Calculated properties

- η-TiNi3 (space group P63/mmc): DFT-r2SCAN calculated electronic band gap 0.00 eV
- orthorhombic SrZrO3 (space group Imma, #74), positive charge carriers (holes): r2SCAN with spin–orbit coupling peak τ-scaled power factor σS²/τ at room temperature 32 ×10¹⁰ W/(m K² s), peak τ-scaled power factor σS²/τ at 600 K 56 ×10¹⁰ W/(m K² s), peak τ-scaled power factor σS²/τ at 900 K 67 ×10¹⁰ W/(m K² s)
- MnIr(110) [P4/mmm] deposited on Sm2O2Te(102) [I4/mmm]: r2SCAN+rVV10 with HSE06 band edges (remark: this method failed a lab check: a barrier's change between two metals on one substrate; 4f levels left out) Schottky barrier to the conduction band 1.02 eV, Schottky barrier to the valence band 1.00 eV
- amorphous Zr74B17Si9: DFT-r2SCAN (remark: a learned potential made the glass) electrical resistivity at room temperature from the Kubo-Greenwood formula 189 μΩ·cm
- monoclinic Ge5Te6 (space group C2/c, #15), temperature: 300: DFT-r2SCAN r2SCAN-BTE phonon thermal conductivity at room temperature, maximised over all directions 0.51 W/(m·K), average lattice thermal conductivity κL at room temperature without isotope scattering (Boltzmann transport equation, r2SCAN) 0.38 W/(m·K), relative weight of four-phonon processes in the scattering of heat-conducting phonons at room temperature (r2SCAN Boltzmann transport) 15.8 %, phonon mean free path at 50% cumulative lattice thermal conductivity at room temperature (BTE, r2SCAN) 9.7 nm, lattice thermal conductivity κa at room temperature from r2SCAN BTE calculations 0.34 W/(m·K), r2SCAN lattice thermal conductivity κL in the b direction at room temperature from the phonon Boltzmann equation 0.31 W/(m·K)
- IrInGa (space group Pnma): DFT-r2SCAN plasma frequency ωp 4.90 eV, vF,rms 7.30 ×10⁵ m/s, λ × ρ0 15.6 ×10⁻¹⁶ Ω m², lowest Drude plasma frequency 4.17 eV, maximum Drude plasma frequency 6.08 eV, ρλ product along the best axis 10.8 ×10⁻¹⁶ Ω m²
- Ga2SeS (space group R3m), Sb substituting for S, 1 in 7: r2SCAN+rVV10 calculated widest band gap in the vicinity of the Fermi level 1.057 eV, calculated electronic gap between occupied and empty levels 0.000 eV
- CsFeGaF6 (space group C2): r2SCAN+U energy offset to the valence-band maximum of the other spin channel 1.93 eV
- orthorhombic BiGa2OF7 (space group Imm2, #44): DFT-HSE06 electronic part of the relative permittivity (εel) 2.50, index of refraction (n) 1.58, Δn 0.039, sub-gap reflectivity R 0.051, electronic polarizability 12.4 Å³ per formula unit
- amorphous Ta0.6Sm0.4O2.1 on GaN: r2SCAN with hybrid band edges (remark: a learned potential made the glass; this method failed a lab check: barrier for electrons; 4f levels left out) conduction-band offset ΔEc (insulator relative to the semiconductor) 1.533 eV
- SrZnIn6 (space group P4/mmm): DFT-r2SCAN L* value 85, colour parameter a* 3, b* -2, chroma C* 4
- orthorhombic Al5Ge (space group Cmmm, #65), (111)-oriented surface: DFT-PBEsol surface energy per unit area 0.96 J m-2
- Ca3Mg4La (space group P4/mmm), (110) surface, 8.3 Å film: DFT-r2SCAN (remark: doubtful) mean density of states in a window of roughly ±0.2 eV centred on EF 1.081 states/eV per atom
- orthorhombic Ca2GeS4 (space group Ama2, #40): DFT-r2SCAN second-order elastic constant C11 61.6 GPa, second-order elastic constant C12 23.9 GPa, second-order elastic constant C13 36.4 GPa, second-order elastic constant C22 63.1 GPa, second-order elastic constant C23 17.6 GPa, second-order elastic constant C33 91.0 GPa
- triclinic YBi2MnO6 (space group P1, #1): r2SCAN+U second-order elastic constant C11 170 GPa, second-order elastic constant C12 63.2 GPa, second-order elastic constant C13 52.5 GPa, second-order elastic constant C22 134 GPa, second-order elastic constant C23 47.6 GPa, second-order elastic constant C33 76.7 GPa
- tetragonal BaNd2CoS5 (space group I4/mcm, #140), 300 K: DFT-r2SCAN frequency ω at which the normalized cumulative κL reaches 50% 41 1/cm, frequency ω at which the normalized cumulative κL reaches 90% 131 1/cm
- ScAlO3 perovskite (space group Pnma, #62), substitutional Si impurity at the Al site: DD-RSH-CAM (remark: further charges may be stable) ε(+/0) − Ev 7.34 eV, donor ionization energy (+/0) 0.90 eV, acceptor ionization energy (0/-) 8.06 eV, Ec − ε(0/-) 0.18 eV
- trigonal SrMgAu2Al2 (space group P-3m1, #164): DFT-r2SCAN resistivity × MFP, worst axis 89.2 ×10⁻¹⁶ Ω m²
- ZnWO4(110) [P2/c]/BaSnO3(110) [Pm-3m] junction, fit 2: r2SCAN+rVV10 work of separation 1.49 J m-2, smallest cross-interface atomic separation 1.84 Å, interfacial dipole 1.72 eV
- SrNi2Si3 (space group Cmcm): DFT-r2SCAN plasma frequency ωp 2.24 eV, vF,rms 3.87 ×10⁵ m/s, λ × ρ0 40.9 ×10⁻¹⁶ Ω m², lowest Drude plasma frequency 1.72 eV, maximum Drude plasma frequency 2.59 eV, ρλ product along the best axis 30.6 ×10⁻¹⁶ Ω m²
- tetragonal Y2Pd3AuGa4 (space group P-4m2, #115): DFT-r2SCAN second-order elastic constant C11 134 GPa, second-order elastic constant C12 92.4 GPa, second-order elastic constant C13 117 GPa, second-order elastic constant C33 138 GPa, second-order elastic constant C44 35.9 GPa, second-order elastic constant C66 23.3 GPa
- orthorhombic Ba2MgPt2 (space group Immm, #71): DFT-r2SCAN shear modulus μ 17.7 GPa, Young modulus 46.5 GPa, Poisson's ratio (μ) 0.32, volumetric mass density 8.33 g/cm³, inverse volume compressibility 40.6 GPa, elastic anisotropy (universal index) 0.37
- monoclinic SrCeTcN4 (space group P21/m, #11): DFT-r2SCAN energy separation to the next valence band of the same spin 2.03 eV
- triclinic C20H20Cl4I2N4 (space group P-1, #2): r2SCAN+rVV10 second-order elastic constant C11 16.0 GPa, second-order elastic constant C12 9.3 GPa, second-order elastic constant C13 7.7 GPa, second-order elastic constant C22 26.0 GPa, second-order elastic constant C23 14.2 GPa, second-order elastic constant C33 18.7 GPa
- WH2Br6 (space group C2/c): DFT-HSE06 magnitude of the largest W magnetic moment within atomic spheres 1.27 Bohr magnetons
- HgZn3STe3 (space group P3m1): Stillinger-Weber (force field) (remark: without LO-TO splitting) maximum zone-center phonon frequency (no LO-TO splitting) 398 1/cm
- hexagonal Sr2Mg12Zn7 (space group P-6, #174), neutral Mg vacancy defect, Wyckoff 3j, x = 0.39, y = 0.21, z = 0, magnesium-rich growth: DFT-r2SCAN (remark: ends as Zn on Mg's site beside a vacancy of Zn) formation energy of the unrelaxed defect 1.15 eV
- Fe(100) [Im-3m]/SrZrO3(010) [Pnma] junction: r2SCAN+rVV10 smallest cross-interface atomic separation 1.94 Å, interfacial dipole 0.580 eV
- Cu2WTe4 (space group I-42m), electrons: r2SCAN with spin–orbit coupling (remark: The undoped crystal's own electrons and holes change the coefficient by 10 μV/K or more up to 10¹⁸ per cm³ at 600 K and up to 10¹⁹ at 900 K, and the second set's often at heavier doping and lower temperature too. Those values, of which some even have their sign reversed, hang on the gap, and on giving electrons and holes the same relaxation time. r2SCAN usually makes a gap too narrow. HSE06 gives these bands a gap of 0.95 eV) Seebeck coefficient (1e+18 cm⁻³ doping, 600 K) -484 μV K⁻¹, Seebeck coefficient (1e+19 cm⁻³ doping, 600 K) -512 μV K⁻¹, Seebeck coefficient (1e+20 cm⁻³ doping, 600 K) -326 μV K⁻¹, Seebeck coefficient (1e+21 cm⁻³ doping, 600 K) -169 μV K⁻¹
- SrRu2IrGa4 (space group R-3m), Pt substituting for Ir, 1 in 4: optB88-vdW mean density of states in a window of roughly ±0.4 eV centred on EF 0.525 states/eV per atom
- monoclinic Ba3CoC4 (space group C2/m, #12): DFT-PBEsol mean density of states in a window of roughly ±0.2 eV centred on EF 0.432 states/eV per atom, Hill-averaged shear modulus GH 17.93 GPa, aggregate Young's modulus Y (VRH) 48.13 GPa, Poisson's ratio (Voigt–Reuss–Hill average) 0.342, polycrystalline longitudinal elastic wave velocity vl 3.719 km/s, transverse sound velocity vt of the polycrystalline aggregate 1.821 km/s
- monoclinic YAgTe2 (space group P21/c, #14): r2SCAN+rVV10 splitting of the top two valence bands 0.14 eV